Computed values

RPBE predicts that SiC in Cm has a unit cell volume (Z = 10) of 227.3 Å³ and a volume per atom of 11.36 Å³.

r2SCAN meta-GGA predicts that Rh3Pd in I4/mmm has a unit cell volume (8 atoms) of 111.9 Å³.

PET-MAD-S 1.6 (machine-learned potential) predicts that rock-salt BaS in Fm-3m has a unit cell volume of 264.6 Å³ and a number of atoms in the cell of 8.

DFT (PBEsol) gives SiC2P4 in Pn-3m a unit cell volume (Z = 2) of 734.7 Å³.

DFT (PBEsol) predicts that rock-salt MgS in Fm-3m has a unit cell volume (Z = 4) of 139.0 Å³.

CHGNet 0.3.0+D3(BJ) (machine-learned potential) predicts that CrO3 in Ama2 has a unit cell volume (16 atoms) of 217.4 Å³ and a volume per atom of 13.59 Å³.

r2SCAN meta-GGA gives SnFe2CdAg4O8 in P1 a unit cell volume (32 atoms) of 434.2 Å³.

r2SCAN+U gives V2MgO4 in C2/c a unit cell volume of 297.4 Å³ and a number of atoms in the cell of 28.

RPBE predicts that rock-salt ZnO has a unit cell volume of 83.45 Å³ and a number of formula units Z of 4.

r2SCAN meta-GGA predicts that AuRhNiHf in Pmmm has a unit cell volume of 60.32 Å³ and a number of atoms in the cell of 4.

r2SCAN meta-GGA predicts that Ga2Au2MgBa in P-3m1 has a unit cell volume of 137.3 Å³ and a number of atoms in the cell of 6.

PET-MAD-S 1.6 (machine-learned potential) gives Sb2Se3 in P21/m (remark: doubtful: it relaxed to a cell whose proportions differ from the given one's by over 8%) a unit cell volume of 299.7 Å³, a number of atoms in the cell of 10 and a volume per atom of 29.97 Å³.

r2SCAN meta-GGA gives Mn5Fe5Ga2 in Cm a unit cell volume of 309.6 Å³, a number of atoms in the cell of 24 and a volume per atom of 12.90 Å³.

PET-OMat-S (machine-learned potential) predicts that KMg2Cd2Bi3 in R-3m has a unit cell volume (hexagonal axes, Z = 3) of 806.3 Å³.

HSE06+D3 gives SrLi4P2 in R-3m a unit cell volume (hexagonal axes) of 341.7 Å³ and a number of atoms in the cell of 21.

DFT (PBEsol) gives BaMnPd2 in P4/mmm a unit cell volume of 80.49 Å³, a number of atoms in the cell of 4 and a volume per atom of 20.12 Å³.

DFT (PBEsol) gives Li2TlAsI6 in R-3 a unit cell volume (hexagonal axes) of 1075 Å³ and a number of formula units Z of 3.

DFT (PBEsol) gives NiZrGe half-Heusler a unit cell volume of 197.2 Å³, a number of atoms in the cell of 12 and a volume per atom of 16.44 Å³.

r2SCAN meta-GGA gives ZnCu2SiTeS3 in Cm a unit cell volume (Z = 2) of 317.3 Å³.

r2SCAN meta-GGA predicts that CsSbTe2 in R3m has a unit cell volume (hexagonal axes, Z = 3) of 479.2 Å³.

DFT (PBEsol) predicts that bct In has a unit cell volume (2 atoms) of 51.58 Å³ and a volume per atom of 25.79 Å³.

PET-OMat-S+D3(BJ) (machine-learned potential) predicts that GaAgP2Se6 in C2 has a unit cell volume of 467.1 Å³ and a number of formula units Z of 2.

r2SCAN meta-GGA gives Sc2S in P63mc a unit cell volume (6 atoms) of 124.2 Å³.

DFT (PBEsol) gives GaTi4C2Se in P-6m2 a unit cell volume (Z = 1) of 105.7 Å³.